DFT results

At the DFT-r2SCAN level, tetragonal ZrFe2Si2 (001) in I4/mmm (Si-terminated, with 2 Fe beneath) shows a work function of 4.56 eV.

According to DFT-r2SCAN, monoclinic La2AgSn2 (001) in C2/m (Sn-terminated, with Ag beneath) has a work function of 3.77 eV.

According to DFT-r2SCAN, orthorhombic MnCo3 (017) in Immm has a work function of 4.05 eV.

According to DFT-HSE06, monoclinic Pt4Cu3Al (100) in C2/m (thickness t = 7.9 Å) (remark: doubtful) has a work function of 4.95 eV.